DFT results

r²SCAN run on strontium nickel silicide SrNi2Si2 (Fddd) finished: ε2^inter(0.5 eV) = 91, ε2^inter(0.75 eV) = 42, ε2^inter(1 eV) = 27, ε2^inter(1.25 eV) = 23, ε2^inter(1.5 eV) = 12, ε2^inter(2 eV) = 6.2
r²SCAN run on Ca2NiPtZn (Imm2) finished: ε2^inter(3 eV) = 7.8, ε2^inter(5 eV) = 4.8
r²SCAN run on Ir4Zr3Ge2Si2 (Immm) finished: ε2^inter(3 eV) = 14, ε2^inter(5 eV) = 11
r²SCAN run on BaPd2Au3 (P6/mmm) finished: ε2^inter(3 eV) = 11, ε2^inter(5 eV) = 4.1
r²SCAN run on CaMg3Pt (P21/m) finished: ε2^inter(3 eV) = 5.5, ε2^inter(5 eV) = 2.8
r²SCAN run on Ag6Ga5Al intermetallic (C2/m) finished: ε2^inter(0.5 eV) = 90, ε2^inter(0.75 eV) = 54, ε2^inter(1 eV) = 33, ε2^inter(1.25 eV) = 23, ε2^inter(1.5 eV) = 18, ε2^inter(2 eV) = 18
r²SCAN run on Nb2RhAl3 intermetallic (P63/mmc) finished: ε2^inter(0.5 eV) = 53, ε2^inter(0.75 eV) = 48, ε2^inter(1 eV) = 45, ε2^inter(1.25 eV) = 41, ε2^inter(1.5 eV) = 24, ε2^inter(2 eV) = 19
r²SCAN run on Ca3Au2Ga7 (R-3m) finished: ε2^inter(3 eV) = 12, ε2^inter(5 eV) = 5.5